| compound | symmetry | system | theory | remark | result |
|---|---|---|---|---|---|
| ordered Hf0.5Zr0.5O2 | P-1 | O vacancy, 2i Wyckoff site with reduced coordinates (0.43, 0.17, 0.34) | r2SCAN with HSE06 band edges | further charges may be stable | (2+/1+) charge transition level above the VBM 3.48 eV; (2+/1+) charge transition level below the CBM 1.90 eV; (1+/0) charge transition level above the VBM 4.04 eV; (1+/0) charge transition level below the CBM 1.33 eV |
| Ir7Rh3 | C2/m | - | r2SCAN | metallic, and in good metals electrons carry most of the heat | Pugh ratio (K/G) 1.62; longitudinal wave velocity 5.72 km s⁻¹; transverse speed of sound 3.32 km s⁻¹; average sound velocity 3.69 km s⁻¹; Debye temperature 455 K; κ_L,min 1.2 W/mK |